formula  theory  remark  result
P-4m2 AlInAs2(100) [zincblende (110)] on F-43m GaAs(110)  r2SCAN+rVV10  -  work of separation (WoS) 1.78 J/m^2; shortest nearest-neighbor distance across the interface 2.43 Å; dipole potential step across the interface 0.0137 eV
Pn-3m SiC2N4(111) on R-3c TeO3(0001)  r2SCAN+rVV10  -  work of separation (WoS) 2.23 J/m^2; shortest nearest-neighbor distance across the interface 1.17 Å; dipole potential step across the interface -0.38 eV
cubic SrSe(100) with an orthorhombic Cu3Sn(021) overlayer  r2SCAN+rVV10  this method failed a lab check: work of separation  work of separation (WoS) 0.88 J/m^2
cubic ZnSe(110) with a TaN(10-10) [P-6m2] overlayer  r2SCAN+rVV10  this method failed a lab check: work of separation  work of separation (WoS) 0.344 J/m^2
cubic ZnSe(110) with a cubic ScF3(110) overlayer  r2SCAN+rVV10  -  work of separation (WoS) 0.815 J/m^2; shortest nearest-neighbor distance across the interface 2.03 Å; dipole potential step across the interface 1.37 eV
orthorhombic Ag3AsS4(110) with a hexagonal PtSb(10-11) overlayer  r2SCAN+rVV10  this method failed a lab check: work of separation  work of separation (WoS) 0.998 J/m^2
cubic CaO(100) with a rhombohedral SrZrN2(10-14) overlayer  r2SCAN+rVV10  -  work of separation (WoS) 1.71 J/m^2; shortest nearest-neighbor distance across the interface 2.41 Å
P-3m1 SrMg2As2(0001) on P42/mnm TiO2(100)  r2SCAN+rVV10  -  work of separation (WoS) 0.718 J/m^2; shortest nearest-neighbor distance across the interface 2.04 Å; dipole potential step across the interface -1.26 eV
R32 Ni3S2(10-11) on Fm-3m TaN(100)  r2SCAN+rVV10  -  work of separation (WoS) 1.81 J/m^2; shortest nearest-neighbor distance across the interface 1.96 Å; work function difference (Ni3S2 minus TaN) 1.64 eV
hexagonal CdSe(10-10) with an orthorhombic FeP2(010) overlayer  r2SCAN+rVV10  -  work of separation (WoS) 0.52 J/m^2; shortest nearest-neighbor distance across the interface 2.30 Å; dipole potential step across the interface 0.46 eV
hexagonal Ta2AlC(0001) with a cubic Au(111) overlayer  r2SCAN+rVV10  -  work of separation (WoS) 4.20 J/m^2; shortest nearest-neighbor distance across the interface 2.67 Å; work function difference (Au minus Ta2AlC) 0.0761 eV
CoAl(110) bonded to TaC(001) (rock salt structure)  r2SCAN+rVV10  -  interfacial cleavage energy 2.85 J/m^2; interfacial work of adhesion (bounded above by 2γ of the metal) 2.85 J/m^2; contact angle θ 86 deg; interfacial spacing d 2.04 Å
orthorhombic AgCuS(110) with a cubic Ag(100) overlayer, coincidence cell 3  r2SCAN+rVV10  this method failed a lab check: work of separation  work of separation (WoS) 1.35 J/m^2
tetragonal MnIr(110) with a tetragonal YB4(100) overlayer  r2SCAN+rVV10  -  work of separation (WoS) 3.18 J/m^2; shortest nearest-neighbor distance across the interface 2.34 Å; work function difference (YB4 minus MnIr) -0.982 eV
P63mc AlN(10-10) on P63mc BeO(10-10)  r2SCAN+rVV10  -  work of separation (WoS) 1.23 J/m^2; shortest nearest-neighbor distance across the interface 1.69 Å; dipole potential step across the interface 0.260 eV
trigonal Ac2O3(0001) with a hexagonal WN(10-10) overlayer  r2SCAN+rVV10  this method failed a lab check: work of separation  work of separation (WoS) 1.28 J/m^2